Simulation summary

| crystal | space group | theory | result |
|---|---|---|---|
| C14H10MnN6O4 | Cc | r2SCAN+rVV10 | unit cell volume (140 atoms) 1582 Å³ |
| Al2SeS | P3m1 | PBE+D3(BJ) | unit cell volume 367.9 Å³; number of atoms in the cell 16; volume per atom 23.00 Å³ |
| TaVPt4Ni2 | C222 | GGA-PBEsol | unit cell volume (16 atoms) 221.4 Å³; volume per atom 13.84 Å³ |
| WTa2V3C3 (tungsten tantalum vanadium carbide) | P3m1 | r2SCAN+SOC | unit cell volume 108.8 Å³; number of formula units Z 1; volume per atom 12.09 Å³ |
| AgCuZnSiSe4 | I-4 | r²SCAN | unit cell volume 361.3 Å³; number of formula units Z 2 |
| K2PbHgCl6 (potassium lead mercury chloride) | R3 | HSE | unit cell volume (hexagonal axes) 936.8 Å³; number of formula units Z 3; volume per atom 31.23 Å³ |
| NaMnF4 (sodium manganese fluoride) | P21/c | r2SCAN+rVV10 | unit cell volume 143.6 Å³; number of formula units Z 2 |
| Zn3InAlO6 (zinc indium aluminum oxide) | R3m | MACE-MPA-0 (machine-learned potential) | unit cell volume (hexagonal axes) 394.4 Å³; number of atoms in the cell 33 |
| GeC | P42/mnm | GGA-PBEsol | unit cell volume 99.95 Å³; number of atoms in the cell 8 |
| Mo2BGa | P63/mmc | SG4 | unit cell volume (Z = 2) 106.6 Å³; volume per atom 13.32 Å³ |
| intermetallic Ti3Cu | P4/mmm | GGA-PBEsol | unit cell volume (Z = 1) 60.91 Å³ |
| Ga2Al2Se3S | P3m1 | r2SCAN+D3(BJ) | unit cell volume 382.0 Å³; number of atoms in the cell 16; volume per atom 23.87 Å³ |
| Y3CoAg | P-1 | r²SCAN | unit cell volume 248.7 Å³; number of formula units Z 2 |
| Sc3Rh2Pt | P4/mmm | GGA-PBEsol | unit cell volume 99.41 Å³; number of atoms in the cell 6 |
| CsCl-type LuPd | Pm-3m | PBE0 | unit cell volume (Z = 1) 40.76 Å³ |
| NaTe (sodium telluride) | C2/m | r²SCAN | unit cell volume (8 atoms) 246.0 Å³ |